crystal; space group; case; method; remark; pairwise interaction energy ΔE_int (positive = repulsive) [eV]
Mg3Pb12S10Se3Te2; Cm, monoclinic; short dopant–dopant distance; MACE-MPA-0 (machine-learned potential); -; -0.173
Ga13Si2Al5B5As25; Cm; middle pair; vdW-DF-cx; doubtful: it includes the strain energy of another functional's geometry; 0.288
C10N2O3Zr15; P-1, triclinic; two widely spaced dopants; HSE06; doubtful: it includes the strain energy of another functional's geometry; -0.054